{"formula": "La2Pt3AlSn4", "sg": "P-4m2, no. 115", "xc": "r²SCAN", "absolute value of eQV_zz/h at the aluminum nucleus [MHz]": 7.70, "maximum aluminum nuclear quadrupole resonance (NQR) frequency [MHz]": 2.31}
{"formula": "sodium orthonitrate (Na3NO4)", "sg": "Pbca, no. 61", "xc": "r²SCAN", "minimum nitrogen–oxygen bond distance d_min [angstrom]": 1.38, "minimum sodium–oxygen bond distance d_min [angstrom]": 2.27}
{"formula": "WMoTe3Se", "sg": "P3m1", "case": "at 600 K", "xc": "r²SCAN+rVV10", "median speed of heat-carrying phonons along the highest-κ direction [km/s]": 2.0, "median phonon lifetime (heat-carrying modes, κ_max direction) [ps]": 22}
{"formula": "MgCu2-type TmAl2", "xc": "r²SCAN", "L* value": 85, "CIELAB a*": -3, "CIELAB b*": 3, "chroma (C*ab)": 5}
{"formula": "LaIrSbO", "sg": "P4/nmm, no. 129", "xc": "r²SCAN", "spectral width of the indefinite-permittivity range [eV]": 0.40, "mean interband ε″ (800–2500 nm)": 5.5}
{"formula": "Au12In5Si2", "sg": "C2/m, no. 12", "xc": "r²SCAN", "Drude plasma frequency [eV]": 4.05, "root-mean-square Fermi velocity [×10⁵ m/s]": 7.37, "product of resistivity and mean free path [×10⁻¹⁶ Ω m²]": 23.8, "ωp,min [eV]": 3.76, "Drude plasma energy (maximum over directions) [eV]": 4.42, "best-axis ρλ [×10⁻¹⁶ Ω m²]": 21.2}
{"formula": "Sr2Pt", "sg": "C2/m, no. 12", "xc": "r²SCAN+rVV10", "wavelength of the dip in R(λ) [nm]": 440, "reflectance R(λ_dip) [%]": 31}
{"formula": "TaIrRhZn", "sg": "I-4m2", "case": "-0.75% uniaxial strain along [001]", "xc": "PBEsol+DMFT", "calculated energy band gap [eV]": 0.00}
{"formula": "ScRh3Al2", "sg": "P4/mmm", "xc": "r²SCAN", "E_form [eV/atom]": -1.11}
{"formula": "Ni3InSn2", "sg": "P6/mmm, no. 191", "xc": "r²SCAN", "remark": "without LO-TO splitting", "highest phonon wavenumber at q = 0 (without LO–TO splitting) [1/cm]": 250}
{"formula": "AgIn(SeO4)2", "sg": "C2/m, no. 12", "case": "hole transport", "xc": "r²SCAN+SOC", "remark": "The undoped crystal's own electrons and holes change the coefficient by 10 μV/K or more up to 10¹⁸ per cm³ at 900 K, and the second set's often at heavier doping and lower temperature too. Those values hang on the gap, and on giving electrons and holes the same relaxation time. r2SCAN usually makes a gap too narrow. HSE06 gives these bands a gap of 2.76 eV; The holes are so heavy that they may hop rather than move in bands, which the calculation assumes", "thermoelectric power (TEP) at 300 K with doping of 1e+18 per cubic centimetre [uV/K]": 760, "thermoelectric power (TEP) at 300 K with doping of 1e+19 per cubic centimetre [uV/K]": 562, "thermoelectric power (TEP) at 300 K with doping of 1e+20 per cubic centimetre [uV/K]": 363, "thermoelectric power (TEP) at 300 K with doping of 1e+21 per cubic centimetre [uV/K]": 162}
{"formula": "Rb3AgPb2F9", "sg": "P-3m1", "xc": "r²SCAN", "number of electrons in occupied 4p states per Rb atom": 6.0, "band center ε_4p − EF of occupied Rb states [eV]": -10.42, "number of electrons in occupied 4d states per Ag atom": 9.6, "band center ε_4d − EF of occupied Ag states [eV]": -2.16, "number of electrons in occupied 6s states per Pb atom": 1.7, "band center ε_6s − EF of occupied Pb states [eV]": -5.57}
{"formula": "Na3Ce2InS6", "sg": "C2/m, no. 12", "xc": "HSE", "calculated energy band gap [eV]": 2.49}
{"formula": "In2CrNpO8", "sg": "Cmmm, no. 65", "xc": "r²SCAN", "hole mass parallel to the c-axis [m0]": 4.5, "effective hole mass parallel to a [m0]": 4.6, "hole effective mass along the b axis [m0]": 8.2}
{"formula": "Hf6Fe5Cu", "sg": "Immm, no. 71", "xc": "r²SCAN", "shear elastic modulus [GPa]": 74, "elastic modulus [GPa]": 191}
{"formula": "calcium selenogallate (CaGa2Se4)", "sg": "I422, no. 97", "case": "antisite Se on the Ga sublattice", "xc": "r²SCAN+rVV10 with HSE06 band edges", "remark": "further charges may be stable", "zero-phonon line for electron capture in charge state 0 [eV]": 1.18, "Franck–Condon shift for electron capture at charge 0 [eV]": 0.51, "mean phonon energy of the q → q − 1 electron-capture transition with q = 0 [meV]": 19, "lower limit of the Huang-Rhys parameter for electron capture at q = 0": 26.3, "classical energy barrier to non-radiative electron capture by the defect in charge state 0 [eV]": 0.22, "Eem (radiative e⁻ capture, initial charge 0) [eV]": 0.67}
{"formula": "La2Y3Ga4", "sg": "P2_1/c, no. 14", "xc": "r²SCAN", "Fermi-level DOS projected onto La 5d orbitals (per eV per La atom)": 0.68, "Fermi-level DOS projected onto La 4f orbitals (per eV per La atom)": 0.078, "Fermi-level DOS projected onto Y 4d orbitals (per eV per Y atom)": 0.61, "Fermi-level DOS projected onto Ga 4s orbitals (per eV per Ga atom)": 0.014, "Fermi-level DOS projected onto Ga 4p orbitals (per eV per Ga atom)": 0.61}
{"formula": "clinopyroxene NaGe2VO6", "xc": "r²SCAN+U", "remark": "without LO-TO splitting", "highest phonon wavenumber at q = 0 (without LO–TO splitting) [1/cm]": 907}
{"formula": "CdI2-type vanadium diiodide", "sg": "P-3m1, no. 164", "xc": "r²SCAN+U+rVV10", "mean combined spin moment of each V atom and the polarization it induces [Bohr magnetons]": 3}
{"formula": "BaPd2BiSb", "sg": "P2_1/m, no. 11", "xc": "r²SCAN+rVV10", "wavelength of the dip in R(λ) [nm]": 480, "reflectance R(λ_dip) [%]": 25}
{"formula": "Gd2NF3", "sg": "Ibam, no. 72", "xc": "r²SCAN", "me* [m0]": 0.85}
{"formula": "Li3Pd4Sb", "sg": "I4/mmm, no. 139", "xc": "r²SCAN", "calculated band gap including spin-orbit coupling [eV]": 0.00}
{"formula": "InNbF5", "sg": "Imma, no. 74", "xc": "r²SCAN", "effective hole mass parallel to a [m0]": 5.0, "hole mass parallel to the c-axis [m0]": 11}
{"formula": "Cu3AsSeS3", "sg": "Cm, no. 8", "case": "T = 300 K", "xc": "r²SCAN", "κ_lat [W/mK]": 4.1, "isotopically pure lattice thermal conductivity [W/mK]": 4.1, "polycrystalline lattice thermal conductivity (100 nm grain size) [W/mK]": 2.1, "thermal diffusivity due to phonons [mm²/s]": 2.0, "constant-volume volumetric heat capacity ρc_v [MJ/(m³ K)]": 2.03, "heat-capacity-weighted anharmonic phonon linewidth as a percentage of frequency": 3.4}